Ag3 Mn1 O4 (C2/c)
functional: r2SCAN+U
ratio of bulk modulus to shear modulus: 6.07
longitudinal speed of sound: 3.76 km s⁻¹
transverse acoustic velocity: 1.38 km s⁻¹
average sound velocity: 1.57 km s⁻¹
Θ_D: 193 K
theoretical minimum κ_L: 0.62 W/m-K

NbNi2Zn (Pmmn)
functional: r2SCAN meta-GGA
remark: metallic, and in good metals electrons carry most of the heat
ratio of bulk modulus to shear modulus: 4.28
longitudinal speed of sound: 5.34 km s⁻¹
transverse acoustic velocity: 2.25 km s⁻¹
average sound velocity: 2.55 km s⁻¹
Θ_D: 323 K
theoretical minimum κ_L: 1.0 W/m-K

Mg1 Pd4 Pt4 (I4/mmm)
functional: r2SCAN meta-GGA
remark: metallic, and in good metals electrons carry most of the heat
ratio of bulk modulus to shear modulus: 2.88
longitudinal speed of sound: 4.43 km s⁻¹
transverse acoustic velocity: 2.16 km s⁻¹
average sound velocity: 2.43 km s⁻¹
Θ_D: 292 K
theoretical minimum κ_L: 0.80 W/m-K

Al12 Nb1 Zr3 (P4mm)
functional: r2SCAN meta-GGA
remark: metallic, and in good metals electrons carry most of the heat
ratio of bulk modulus to shear modulus: 1.25
longitudinal speed of sound: 7.49 km s⁻¹
transverse acoustic velocity: 4.66 km s⁻¹
average sound velocity: 5.14 km s⁻¹
Θ_D: 597 K
theoretical minimum κ_L: 1.4 W/m-K

Au1 Ca1 La1 Te3 (P2₁/m)
functional: r2SCAN+rVV10
ratio of bulk modulus to shear modulus: 2.27
longitudinal speed of sound: 3.05 km s⁻¹
transverse acoustic velocity: 1.61 km s⁻¹
average sound velocity: 1.80 km s⁻¹
Θ_D: 169 K
theoretical minimum κ_L: 0.35 W/m-K

Cs8 Fe2 O7 (P2₁/c)
functional: r2SCAN+U
ratio of bulk modulus to shear modulus: 2.56
longitudinal speed of sound: 3.08 km s⁻¹
transverse acoustic velocity: 1.56 km s⁻¹
average sound velocity: 1.75 km s⁻¹
Θ_D: 179 K
theoretical minimum κ_L: 0.41 W/m-K

Sr7Ca5 (Cmmm)
functional: r2SCAN meta-GGA
remark: metallic, and in good metals electrons carry most of the heat
ratio of bulk modulus to shear modulus: 1.92
longitudinal speed of sound: 3.28 km s⁻¹
transverse acoustic velocity: 1.82 km s⁻¹
average sound velocity: 2.02 km s⁻¹
Θ_D: 163 K
theoretical minimum κ_L: 0.28 W/m-K

Au1 Cr1 S3 Sn1 (Cmcm)
functional: r2SCAN meta-GGA
ratio of bulk modulus to shear modulus: 1.97
longitudinal speed of sound: 4.13 km s⁻¹
transverse acoustic velocity: 2.27 km s⁻¹
average sound velocity: 2.53 km s⁻¹
Θ_D: 274 K
theoretical minimum κ_L: 0.64 W/m-K